Simulation summary

According to r2SCAN, MgTiNi4 in F-43m has a unit cell volume (Z = 4) of 296.9 Å³ and a volume per atom of 12.37 Å³.

According to r2SCAN, orthorhombic NiEr2S in Cmcm has a unit cell volume of 317.9 Å³ and a number of formula units Z of 4.

According to OFR2, hexagonal Cu3Cr2Ge in P63/mmc (remark: not the ground state) has a unit cell volume (12 atoms) of 159.2 Å³.

According to r2SCAN, tetragonal Ti2Hf2C3 in I4/mmm has a unit cell volume of 182.0 Å³, a number of formula units Z of 2 and a volume per atom of 13.00 Å³.

According to r2SCAN, Zr2BeP2 in P63/mmc has a unit cell volume (10 atoms) of 155.8 Å³ and a volume per atom of 15.58 Å³.

According to LDA, rhombohedral Zn2AuCa in R3m has a unit cell volume (hexagonal axes, Z = 3) of 233.0 Å³ and a volume per atom of 19.42 Å³.

According to r2SCAN, trigonal WIn2O6 in P-31m has a unit cell volume (9 atoms) of 106.4 Å³.

At the PBE level, W3Ta in P2/m shows a unit cell volume (4 atoms) of 66.13 Å³ and a volume per atom of 16.53 Å³.